Computed values

| compound | space group | method | result |
|---|---|---|---|
| CaAcZn2 | Fm-3m | r²SCAN | calculated band gap 0.0 eV |
| Cr3Ti3Nb2O16 | P1, no. 1 | r2SCAN+U shifted to the HSE06 gap | refractive index at 589 nm (at 10° from c) 2.29; refractive index at 589 nm (at 42° from a) 2.45; refractive index at 589 nm (at 11° from b) 2.78 |
| Ca2Sc4As3O2 | I4/mmm, no. 139 | r²SCAN | nearest neighbours (Sc–O) 2.15 Å; nearest neighbours (Ca–O) 2.42 Å; nearest neighbours (Sc–As) 2.78 Å |
| ScH2Cl | R-3m | r2SCAN+rVV10 | energy above hull 0.0 meV/atom; cohesive energy 3.83 eV/atom; density 2.87 g/cm³ |